1. CoVB [#62]: DFT (r2SCAN) E$_{form}$ -0.51 eV atom⁻¹
2. MoCrO$_{4}$ [#109]: r2SCAN+U E$_{form}$ -2.16 eV atom⁻¹
3. RuZrCu$_{2}$O$_{6}$ [#31]: DFT (r2SCAN) E$_{form}$ -1.71 eV atom⁻¹
4. ZnBeS$_{2}$ [#115]: LAK E$_{form}$ -1.13 eV atom⁻¹
5. zircon-type NbBO$_{4}$: r2SCAN+rVV10 E$_{form}$ -2.86 eV atom⁻¹
6. PbCuSeF [#129]: PET-MAD-S 1.6 (machine-learned potential) E$_{form}$ -1.18 eV atom⁻¹
7. NiAgSb$_{2}$ [#164]: AM05 E$_{form}$ -0.15 eV atom⁻¹
8. NiCoPt$_{2}$Pd$_{2}$ [#99], m/n superlattice, m = 1, n = 1: DFT (PBEsol) E$_{form}$ -0.04 eV atom⁻¹
9. SrRuO3 [C2/c]: DFT (r2SCAN) E$_{form}$ -1.92 eV atom⁻¹
10. Nb$_{2}$Zr$_{2}$C$_{3}$ [#12]: DFT (PBEsol) E$_{form}$ -0.81 eV atom⁻¹
11. Al$_{4}$Pt$_{2}$MoTi [#47]: DFT (PBEsol) E$_{form}$ -0.60 eV atom⁻¹
12. V$_{2}$O$_{6}$H$_{3}$ [#2]: r2SCAN+U E$_{form}$ -1.81 eV atom⁻¹